Calculated properties

Task: estimate the DFT (PBEsol) result for monoclinic CuF$_4$In [C2/m].
Answer: cell volume V (12 atoms) 168.5 Å³

Q: What does DFT (r2SCAN) give for tetragonal I$_4$PdRb$_2$ [I4/mmm]?
A: The cell volume V is 650.6 Å³ and the number of atoms in the cell is 14.

Task: estimate the DFT (PBEsol) result for orthorhombic Ag$_2$ScZn [Cmcm].
Answer: cell volume V 275.2 Å³ and number of formula units Z 4

Q: What does DFT (r2SCAN) give for orthorhombic LaP$_2$Pd$_5$ [Immm]?
A: The cell volume V is 270.7 Å³ and the number of formula units Z is 2.

Task: estimate the DFT (PBEsol) result for K4HgAs2 [R-3m].
Answer: cell volume V (hexagonal axes) 783.4 Å³ and number of formula units Z 3

Task: estimate the DFT (r2SCAN) result for hexagonal BaFe$_2$H$_6$ [P6/mmm].
Answer: cell volume V 92.70 Å³ and number of formula units Z 1

Task: estimate the DFT (PBEsol) result for rhombohedral Au$_2$Cu$_3$ [R-3m].
Answer: cell volume V (hexagonal axes) 209.8 Å³ and number of formula units Z 3

Task: estimate the r2SCAN+rVV10 result for tetragonal Co$_3$LuTi$_2$ [P4/mmm].
Answer: cell volume V (6 atoms) 86.93 Å³

Q: What does DFT (r2SCAN) give for cubic Ba$_4$Ge$_3$SiSr$_4$ [P-43m]?
A: The cell volume V is 484.9 Å³ and the number of atoms in the cell is 12.

Q: What does rigid-ion Morse (force field) give for orthorhombic Ge$_2$O$_6$Ti [C222]?
A: The cell volume V (Z = 2) is 319.9 Å³ and the volume per atom is 17.77 Å³.

Task: estimate the optB86b-vdW result for monoclinic Pb$_4$S$_2$SnTe$_3$ [Cm].
Answer: cell volume V (Z = 2) 608.8 Å³

Q: What does MACE-MPA-0 (machine-learned potential) give for zinc-blende BP [F-43m]?
A: The cell volume V is 92.87 Å³ and the number of formula units Z is 4.

Task: estimate the r2SCAN+rVV10 result for orthorhombic HfNbSe$_8$W$_2$ [Pmm2].
Answer: cell volume V (12 atoms) 265.0 Å³

Q: What does DFT (r2SCAN) give for ErOF [R-3m]?
A: The cell volume V (hexagonal axes, 18 atoms) is 226.1 Å³.

Task: estimate the DFT (r2SCAN) result for orthorhombic O$_4$Ra$_3$Sr [Cmmm].
Answer: cell volume V 350.6 Å³ and number of formula units Z 2

Q: What does r2SCAN+rVV10 give for orthorhombic InSSc$_3$ [Pnma]?
A: The cell volume V (20 atoms) is 421.6 Å³.

Q: What does MACE-MPA-0 (machine-learned potential) give for Fe2Co7 [P-31m]?
A: The cell volume V is 100.7 Å³ and the number of formula units Z is 1.

Q: What does DFT (r2SCAN) give for orthorhombic Ru$_3$Ta$_2$V [Cmmm]?
A: The cell volume V (Z = 2) is 180.1 Å³.

Task: estimate the MACE-MPA-0 (machine-learned potential) result for cubic Ni$_2$Si (dinickel silicide) [Fm-3m].
Answer: cell volume V 151.6 Å³, number of atoms in the cell 12 and volume per atom 12.63 Å³

Q: What does DFT (r2SCAN) give for tetragonal HfMoO$_5$ [I4mm]?
A: The cell volume V (Z = 2) is 265.9 Å³.

Q: What does DFT (PBEsol) give for C2GeSi5 [Cm]?
A: The cell volume V is 241.6 Å³ and the number of formula units Z is 2.

Task: estimate the DFT (PBEsol) result for cubic Ga$_4$N$_{13}$P$_3$Si$_3$ [P-43n].
Answer: cell volume V (46 atoms) 518.0 Å³

Q: What does DFT (r2SCAN) give for tetragonal Al$_2$Au$_2$Pr [P4/nmm]?
A: The cell volume V (10 atoms) is 203.8 Å³.

Q: What does PBEsol+D3(BJ) give for rhombohedral CP$_2$Zn [R-3m]?
A: The cell volume V (hexagonal axes, Z = 3) is 204.9 Å³.

Task: estimate the vdW-DF2 result for hexagonal LaSF (lanthanum fluoride sulfide) [P-6m2].
Answer: cell volume V (Z = 1) 63.74 Å³

Task: estimate the DFT (r2SCAN) result for antiperovskite NNd$_3$Sn.
Answer: cell volume V (5 atoms) 125.1 Å³

Q: What does DFT (r2SCAN) give for orthorhombic Hf$_2$N$_2$Se [Immm]?
A: The cell volume V is 174.8 Å³, the number of atoms in the cell is 10 and the volume per atom is 17.48 Å³.

Task: estimate the DFT (PBEsol) result for ScCu5Au4 [C2/m].
Answer: cell volume V 292.6 Å³ and number of formula units Z 2

Q: What does MACE-MPA-0 (machine-learned potential) give for cubic Al$_2$NiTa [Fm-3m]?
A: The cell volume V is 227.4 Å³ and the number of atoms in the cell is 16.

Q: What does DFT (r2SCAN) give for Sc5RuRh4 [P4/mmm]?
A: The cell volume V is 164.7 Å³ and the number of atoms in the cell is 10.

Task: estimate the r2SCAN+rVV10 result for C16H12B2Mn2O6 [P21/c].
Answer: cell volume V (76 atoms) 806.4 Å³

Q: What does rVV10 give for Hf2TeSe5 [Pm]?
A: The cell volume V is 204.8 Å³ and the number of atoms in the cell is 8.